Computed values

compound, symmetry, functional, remark, result
WMoAl₁₀, "P312, #149", EAM (force field), -, volume of the conventional unit cell 203.7 Å³; number of atoms in the cell 12
SnSi₇, "R3, #146", SevenNet-0 (machine-learned potential), -, volume of the conventional unit cell (hexagonal axes) 484.3 Å³; number of atoms in the cell 24
TiC, "I4/mmm, #139", DFT (PBEsol), -, volume of the conventional unit cell 39.57 Å³; number of atoms in the cell 4
PmScSiO₅, "P2₁2₁2₁, #19", DFT (r2SCAN), -, volume of the conventional unit cell 392.6 Å³; number of formula units Z 4
TaWMoN₃, "P3m1, #156", SevenNet-0 (machine-learned potential), -, volume of the conventional unit cell 63.47 Å³; number of formula units Z 1; volume per atom 10.58 Å³
Rb2NiF6, Fm-3m, PET-OMat-S (machine-learned potential), -, volume of the conventional unit cell 634.7 Å³; number of formula units Z 4
TaCoSi, F-43m, DFT (r2SCAN), -, volume of the conventional unit cell (Z = 4) 174.8 Å³
Al5N3As2, R3m, DFT (r2SCAN), doubtful: this method may have relaxed the cell to another structure than the given one, volume of the conventional unit cell (hexagonal axes) 442.2 Å³; number of atoms in the cell 30; volume per atom 14.74 Å³
Tl₂SrPbI₆, "C2/m, #12", PET-MAD-S 1.6 (machine-learned potential), -, volume of the conventional unit cell 859.5 Å³; number of atoms in the cell 20
Ga₄SnO₈, "C2/m, #12", DFT (r2SCAN), -, volume of the conventional unit cell 300.3 Å³; number of formula units Z 2; volume per atom 11.55 Å³
MgHg₃Te₄, "Cm, #8", MACE-MPA-0 (machine-learned potential), -, volume of the conventional unit cell 583.6 Å³; number of formula units Z 2
Mg₄STe₃, "P4̄m2, #115", DFT (PBE), -, volume of the conventional unit cell 249.2 Å³; number of atoms in the cell 8; volume per atom 31.15 Å³